Simulation summary

At the DFT-r2SCAN level, LiUO2(BO3) [P21/c] (at 600 K) shows a grain-interior phonon thermal conductivity parallel to a at 100 nm grain size of 0.96 W/m·K, an intragranular κ_lat along the b axis (grain size 100 nm) of 1.4 W/m·K and a c-axis κph within one 100 nm crystallite of 2.1 W/m·K.

At the r2SCAN+rVV10 level, YGe (001) covered by PtSe2 (0001) shows a work of separation W_sep of 0.908 J/m2, a shortest film–substrate distance of 2.42 Å and a work function of PtSe2 minus that of YGe of 1.68 eV.

According to r2SCAN+U ΔSCF, scaled to measurement, BaHCl3 [P21/c] has an estimated E_abs (Ce³⁺, lowest 4f→5d) of 3.87 eV.

According to r2SCAN+rVV10, PbO2 [P21/m] has a hole effective mass at 6° from the c axis of 1.3 m_0, a mh* along b of 6.6 m_0 and a hole mass 6° off the bc-plane normal of 10 m_0.